Computed values

Compound & Symmetry & Functional & Volume of the unit cell [Å³] & Number of atoms in the cell \\
\hline
Dy3MgThS7 & Cm & PBEsol & 517.9 & 24 \\